DFT results

Q: What does DFT (r2SCAN) give for ordered LaNiAs0.5P0.5 in #187?
A: The E_f is -1.22 eV per atom.

Task: estimate the BEEF-vdW result for orthorhombic YF3 in #62.
Answer: E_f -4.26 eV per atom
Experimentally, it has a formation enthalpy of -1720.8 kJ/mol.

Q: What does DFT (r2SCAN) give for Ti4Rh3Pt2 in #12?
A: The E_f is -0.83 eV per atom.

Task: estimate the DFT-PBEsol result for MgCd5Se2Te4 in #156.
Answer: E_f -0.50 eV per atom

Task: estimate the DFT-PBEsol result for BaGeAs2 in I-42d.
Answer: E_f -0.58 eV per atom

Task: estimate the DFT (r2SCAN) result for CoNi3 in #47.
Answer: E_f 0.00 eV per atom

Task: estimate the hybrid DFT (HSE06) result for Ca6CeO8 in #225.
Answer: E_f -3.03 eV per atom

Q: What does DFT (r2SCAN) give for LiHf3N4 in I4/mmm?
A: The E_f is -1.84 eV per atom.

Task: estimate the DFT (LDA) result for Sc5Pd4Au in P4/mmm (remark: doubtful: it includes the strain energy of another functional's geometry).
Answer: E_f -0.90 eV per atom

Q: What does DFT (r2SCAN) give for Sc4BBr3Cl2 in #12?
A: The E_f is -1.77 eV per atom.

Q: What does DFT (r2SCAN) give for Ba4SbAsBr2 in I-4m2?
A: The E_f is -1.88 eV per atom.

Q: What does DFT (r2SCAN) give for RaGeN2 in Cmce?
A: The E_f is -0.59 eV per atom.